Computed values

tetragonal FePdBr4 [I-4] by DFT-HSE06 -> calculated band gap 2.34 eV
monoclinic WO2(SeO3) [Cc], hole-type charge carriers by r²SCAN with spin–orbit coupling -> thermopower S with 1e+18 carriers/cm³ at 300 K 665 uV/K, thermopower S with 1e+19 carriers/cm³ at 300 K 467 uV/K, thermopower S with 1e+20 carriers/cm³ at 300 K 270 uV/K, thermopower S with 1e+21 carriers/cm³ at 300 K 92 uV/K
monoclinic Ag2PtZrO5 [P21/c] by DFT-r2SCAN -> volumetric mass density 8.49 g/cm³, decomposition energy (negative if stable) 178 meV per atom, cohesive energy 4.81 eV atom⁻¹, total DOS at the Fermi energy 0.20 per eV per atom
monoclinic ordered RaMg2Se2.5S0.5 [C2] by DFT-PBEsol -> isotropic aggregate V_P 4.035 km/s, transverse elastic wave velocity in the polycrystal 2.262 km/s, Debye temperature from elastic wave velocities 253.0 K